Calculated properties

Calculations on electrons in Bi2SeS2 [Immm] with r²SCAN + spin-orbit coupling (remark: The undoped crystal's own electrons and holes change the coefficient by 10 μV/K or more up to 10¹⁹ per cm³ at 600 K and up to 10¹⁹ at 900 K, and the second set's often at heavier doping and lower temperature too. Those values hang on the gap, and on giving electrons and holes the same relaxation time. r2SCAN usually makes a gap too narrow. HSE06 gives these bands a gap of 0.41 eV) yield a maximum PF/τ at 300 K of 9.3 ×10¹⁰ W/(m K² s), a maximum PF/τ at 600 K of 25 ×10¹⁰ W/(m K² s) and a maximum PF/τ at 900 K of 45 ×10¹⁰ W/(m K² s).
With HSE06 + spin-orbit coupling, we obtain for electrons in Ca2MgAsP [Cmc21] a maximum PF/τ at 300 K of 6.4 ×10¹⁰ W/(m K² s), a maximum PF/τ at 600 K of 19 ×10¹⁰ W/(m K² s) and a maximum PF/τ at 900 K of 35 ×10¹⁰ W/(m K² s).
With HSE06 + spin-orbit coupling, we obtain for conduction electrons in CaFe2O4-type MgAl2O4 a maximum PF/τ at 600 K of 7.1 ×10¹⁰ W/(m K² s) and a maximum PF/τ at 900 K of 13 ×10¹⁰ W/(m K² s).
Calculations on electrons in Ca2NCl [R-3m] with HSE06 + spin-orbit coupling yield a maximum PF/τ at 300 K of 11 ×10¹⁰ W/(m K² s), a maximum PF/τ at 600 K of 31 ×10¹⁰ W/(m K² s) and a maximum PF/τ at 900 K of 56 ×10¹⁰ W/(m K² s).